Calculated properties

Formula; Symmetry; Method; Remark; Result
LiCu₂TaSeS₃; Imm2; sX-LDA; doubtful: it includes the strain energy of another functional's geometry; total-energy difference E − E(ordered Cm) 1.331 meV per atom
PtAlO₄; I4₁md; r2SCAN; -; "mean free path above which phonons carry half of the heat at 300 K (Boltzmann transport, r²SCAN) 138.8 nm; Γ_4ph/Γ_total of heat-carrying phonons at 300 K (r2SCAN, BTE) 2.0 %; r2SCAN isotope effect P = (κ_pure − κ_nat)/κ_nat on the lattice thermal conductivity at 300 K 0.76 %"